| formula | space group | method | result |
|---|---|---|---|
| Rb2NaNpCl6 | P2_1/c | r²SCAN+U | cell volume 623.0 Å³; number of atoms in the cell 20 |
| Pb3VN3 | Cmcm | PET-OMAD-S (machine-learned potential) | cell volume (28 atoms) 508.3 Å³ |
| Y2Sc2InN5 | R3m | SevenNet-l3i5 (machine-learned potential) | cell volume (hexagonal axes) 394.3 Å³; number of formula units Z 3; volume per atom 13.14 Å³ |
| Ca3SiO | Imma | AM05 | cell volume 408.8 Å³; number of formula units Z 4 |
| Ni6O5 | P4/mmm | r2SCAN | cell volume (33 atoms) 304.9 Å³ |
| AlB5N3Sb3 | C2 | PBE+D3(BJ) | cell volume (24 atoms) 439.6 Å³; volume per atom 18.32 Å³ |
| CoPtSi2 | P2_1 | PET-OMat-S (machine-learned potential) | cell volume 102.6 Å³; number of atoms in the cell 8 |
| ordered BeZnSe1.5S0.5 | Cm | r²SCAN+D3(BJ) | cell volume 299.7 Å³; number of atoms in the cell 16 |
| Ti3SiO | Cmcm | r2SCAN | cell volume (20 atoms) 259.1 Å³ |
| SrZn2AlSi | I4mm | r²SCAN+D3(BJ) | cell volume (Z = 2) 194.1 Å³ |
| Be12V | I4/mmm | PET-OMat-S (machine-learned potential) | cell volume (26 atoms) 216.4 Å³ |
| pyrochlore Bi2Ru2O7 | - | r2SCAN | cell volume 1104 Å³; number of formula units Z 8; volume per atom 12.55 Å³ |